First-principles data

rhombohedral Sr$_3$Ni$_3$Ga$_4$ in #160 by DFT (r2SCAN) => shear modulus G 31.8 GPa, modulus of elasticity in tension 82.1 GPa, ν 0.29, density 5.60 g/cm³, hydrostatic bulk modulus 65.1 GPa, universal elastic anisotropy index 0.29
orthorhombic MgZnAl$_4$ in #36 by DFT (r2SCAN) => shear modulus G 29.8 GPa, modulus of elasticity in tension 79.2 GPa, ν 0.33, density 3.29 g/cm³, hydrostatic bulk modulus 77.1 GPa, universal elastic anisotropy index 0.28